Simulation summary

With PBEsol, we obtain for a phosphorus-for-nitrogen substitution (P_N) in Ba3NF3 (No. 11) (1 in every 4 substituted) a substitution energy of -0.4 eV.
With HSE06, we obtain for an iron-for-nickel substitution (Fe_Ni) (site 2 of 7) in Ni7PdGe4 (No. 6) (1 in every 14 substituted) a substitution energy of 2.1 eV.
Calculations on a scandium-for-hafnium substitution (Sc_Hf) in TaHfB4 (No. 191) (1 in every 4 substituted) with HSE06 yield a substitution energy of -0.6 eV.
With HSE06, we obtain for Mg substituting for Si in B20 NiSi (P213) (1 in 16) a substitution energy of -1.0 eV.
Calculations on Sn substituting for P (site 2 of 2) in Al3P2As (P21) (1 in 16) with HSE06 (remark: doubtful: it includes the strain energy of another functional's geometry) yield a substitution energy of 3.4 eV.
Calculations on Cd substituting for Pt in L12 Pt3In (Pm-3m) (1 in 24) with PET-OMat-S (machine-learned potential) yield a substitution energy of -0.1 eV.
Calculations on a chlorine-for-carbon substitution (Cl_C) in 211 MAX phase vanadium aluminium carbide (1 in every 8 substituted) with HSE06 yield a substitution energy of 4.0 eV.
With r2SCAN+SOC, we obtain for an aluminum-for-indium substitution (Al_In) in InBa5Si2 (No. 69) (1 in every 4 substituted) a substitution energy of 1.0 eV.